Calculated properties

crystal & symmetry & method & remark & result \\
\hline
1:2 ordered perovskite Ba3CaTa2O9 & - & rVV10 & - & unit cell volume 226.5 Å³; number of atoms in the cell 15 \\
W3SnS7Se & No. 156 & GFN1-xTB (tight binding) & doubtful: it relaxed to a cell whose proportions differ from the given one's by over 8% & unit cell volume 206.2 Å³; number of atoms in the cell 12; volume per atom 17.18 Å³ \\
rock-salt ScS & - & r2SCAN+rVV10 & - & volume of the unit cell 140.1 Å³; number of atoms in the cell 8 \\
H4SnNI3 & No. 146 & PBEsol & - & unit cell volume (hexagonal axes, 27 atoms) 681.5 Å³ \\
K2Mg2Si2O7 & No. 162 & HSE06 & - & unit cell volume 147.9 Å³; number of formula units Z 1 \\
Ba24Ca24Mg23Si3P46 & No. 8 & LAK & - & unit-cell volume (Z = 2) 6444 Å³ \\
Sc3SbTe2 & No. 166 & r²SCAN & - & unit cell volume (hexagonal axes, 18 atoms) 461.2 Å³ \\
magnesium hafnium oxide MgHf2O5 & No. 63 & SevenNet-l3i5 (machine-learned potential) & - & cell volume (Z = 4) 431.1 Å³ \\
AlBP2 & R3m & PBEsol & - & unit-cell volume (hexagonal axes, Z = 3) 189.7 Å³ \\
CaLaMgTaO6 & No. 4 & r²SCAN & - & volume of the conventional unit cell (20 atoms) 246.2 Å³; volume per atom 12.31 Å³ \\
SrSb4 & P21/c & PET-MAD-S 1.6 (machine-learned potential) & - & cell volume V (10 atoms) 396.9 Å³; volume per atom 39.69 Å³ \\
niobium selenide NbSe2 & No. 194 & r2SCAN+rVV10 & - & unit-cell volume (Z = 4) 264.4 Å³; volume per atom 22.03 Å³ \\
Mg-Pd-Pt compound MgPd12Pt3 & No. 123 & r²SCAN & - & conventional cell volume (16 atoms) 240.6 Å³; volume per atom 15.04 Å³ \\
CuCNSe & No. 160 & PBEsol & - & unit cell volume (hexagonal axes, 12 atoms) 229.8 Å³; volume per atom 19.15 Å³ \\
GeSi3 & P3m1 & PET-MAD-S 1.6 (machine-learned potential) & - & volume of the unit cell 83.10 Å³; number of atoms in the cell 4 \\
Li2CdZnAs2 & R3m & LDA & - & conventional cell volume (hexagonal axes) 326.1 Å³; number of atoms in the cell 18 \\
cesium oxide CsO & No. 64 & LDA & - & volume of the conventional unit cell 385.8 Å³; number of atoms in the cell 16; volume per atom 24.11 Å³ \\
ordered FrZn0.5Cd0.5Sb0.75As0.25 & No. 44 & PET-MAD-S 1.6 (machine-learned potential) & - & unit cell volume (24 atoms) 927.9 Å³ \\
tungsten molybdenum nitride WMoN2 & No. 9 & PET-OMat-S (machine-learned potential) & - & conventional cell volume 327.1 Å³; number of formula units Z 8 \\
SbGaN2 & No. 164 & optPBE-vdW & - & volume of the conventional unit cell 165.9 Å³; number of formula units Z 3 \\
Pt10InPb & Pmmm & BEEF-vdW & - & unit cell volume (Z = 1) 203.6 Å³; volume per atom 16.97 Å³ \\
barium cobalt germanide BaCo2Ge2 & No. 139 & r²SCAN & - & cell volume (Z = 2) 201.8 Å³ \\
yttrium tantalum niobium oxide Y2TaNbO8 & No. 3 & PBEsol & - & unit cell volume 144.7 Å³; number of formula units Z 1 \\
Y2NiPdO6 & C2/m & r2SCAN+U & - & cell volume V (Z = 2) 229.4 Å³ \\